Simulation summary

Crystal  Space group  Functional  Result
Rh3Co4Ag  Pmm2  DFT (PBEsol)  cell volume V 100.1 Å³; number of formula units Z 1
orthorhombic Cs2KTiBr6  Immm, No. 71  r2SCAN+U+rVV10  unit cell volume (20 atoms) 716.8 Å³
(H3O)LiSO4  Pna21  r2SCAN meta-GGA  cell volume 395.2 Å³; number of atoms in the cell 40; volume per atom 9.880 Å³
rhombohedral SbAs  R3m, No. 160  optB86b-vdW  unit cell volume (hexagonal axes, Z = 3) 156.4 Å³
hexagonal SrLaPd2Sb2  P63/mmc, No. 194  r2SCAN+rVV10  cell volume 313.1 Å³; number of formula units Z 2; volume per atom 26.09 Å³
hexagonal V2WMoTe8  P-6m2, No. 187  rev-vdW-DF2  unit cell volume 302.7 Å³; number of atoms in the cell 12; volume per atom 25.22 Å³
tetragonal SrRh2P2  I4/mmm, No. 139  SevenNet-0 (machine-learned potential)  unit cell volume 191.2 Å³; number of formula units Z 2; volume per atom 19.12 Å³
trigonal SnGe13Si2  P3m1, No. 156  DFT (PBEsol)  volume of the unit cell 371.3 Å³; number of formula units Z 1; volume per atom 23.21 Å³
hexagonal Nb4SiGeC2  P-6m2, No. 187  SG4  unit cell volume (8 atoms) 110.4 Å³; volume per atom 13.80 Å³
Ba2OsN2  I4/mmm  DFT (PBEsol)  cell volume V (Z = 2) 220.1 Å³; volume per atom 22.01 Å³
orthorhombic TmPS  Pnma, No. 62  r2SCAN+rVV10  unit-cell volume 451.0 Å³; number of formula units Z 8
orthorhombic BaCoF4  Cmc21, No. 36  HSE06+D3  volume of the conventional unit cell 355.0 Å³; number of atoms in the cell 24